Computed values

Formula & Symmetry & Functional & r2SCAN+U BTE phonon MFP at 50% thermal conductivity accumulation at 300 K [nm] & Four-phonon scattering fraction for heat-carrying modes at 300 K from the Boltzmann transport equation with r2SCAN+U [%] \\
\hline
triclinic SrZnMn(PO4)2 & P-1, no. 2 & r2SCAN+U & 22.8 & 8.0 \\